Hf4In3 (P6/mmm)
functional: r2SCAN meta-GGA
bare Drude plasma energy: 3.52 eV
smallest eigenvalue of the unscreened plasma frequency tensor: 2.57 eV
lowest plasmon frequency: 14.60 eV
absorptance averaged over the solar spectrum in the opaque limit: 43 %
daylight transmittance of a 10 nm film: 21 %
energy width ΔE of the hyperbolic window: 0.00 eV

Sc2AuSe (No. 63)
functional: r2SCAN meta-GGA
bare Drude plasma energy: 3.20 eV
smallest eigenvalue of the unscreened plasma frequency tensor: 1.39 eV
lowest plasmon frequency: 14.98 eV
Q_LSP (−ε′/ε″) at 633 nm: 0.09
absorptance averaged over the solar spectrum in the opaque limit: 50 %
daylight transmittance of a 10 nm film: 45 %

PtCu4Au4 (No. 139)
functional: r2SCAN meta-GGA
bare Drude plasma energy: 6.34 eV
Q_LSP (−ε′/ε″) at 633 nm: 0.81
absorptance averaged over the solar spectrum in the opaque limit: 29 %
daylight transmittance of a 10 nm film: 31 %
energy width ΔE of the hyperbolic window: 0.00 eV
average imaginary part of the interband relative permittivity (800–2500 nm): 36

IrPt2 (No. 164)
functional: r2SCAN meta-GGA
bare Drude plasma energy: 7.81 eV
smallest eigenvalue of the unscreened plasma frequency tensor: 7.52 eV
Q_LSP (−ε′/ε″) at 633 nm: 1.1
absorptance averaged over the solar spectrum in the opaque limit: 18 %
daylight transmittance of a 10 nm film: 15 %
energy width ΔE of the hyperbolic window: 0.00 eV